DFT results

According to DFT (r2SCAN), Os4ZnSi3 (P4/mmm) has a volume of the conventional unit cell of 102.4 Å³, a number of formula units Z of 1 and a volume per atom of 12.80 Å³.
According to DFT (PBE), ordered SrZr0.5Ti0.5O3 (Pmm2) has a volume of the conventional unit cell (10 atoms) of 136.3 Å³.
According to r²SCAN+rVV10, Rb2Zn3O4 (Ibam) has a unit cell volume (Z = 4) of 550.4 Å³.
At the DFT (PBE) level, Cs2AuYI6 (P4/mmm) shows a volume of the conventional unit cell (Z = 1) of 479.6 Å³.
According to hybrid DFT (HSE06), RbTlI2 (R3m) has a cell volume V (hexagonal axes) of 580.0 Å³, a number of formula units Z of 3 and a volume per atom of 48.33 Å³.
At the r²SCAN+rVV10 level, CsGaSe2-mC16 (C2/c) shows a unit cell volume of 532.3 Å³ and a number of formula units Z of 4.
According to PET-OMat-S (machine-learned potential), TlGa2AlP4 (Pm) has a cell volume V (8 atoms) of 180.2 Å³ and a volume per atom of 22.52 Å³.
At the BEEF-vdW level, Ti2NiAl9 (P-1) shows a unit-cell volume (Z = 1) of 186.9 Å³.
According to r²SCAN+rVV10, Ti2WNi (P4/mmm) has a unit-cell volume (4 atoms) of 58.24 Å³.
According to DFT (PBE), CdAs2O6 (P-31m) has a unit-cell volume of 104.9 Å³ and a number of formula units Z of 1.
At the DFT (r2SCAN) level, Ga2IrO6 (Pnnm) shows a unit cell volume (Z = 2) of 193.0 Å³.
At the OFR2 level, LiMg (P-6m2) shows a unit cell volume (Z = 1) of 41.83 Å³.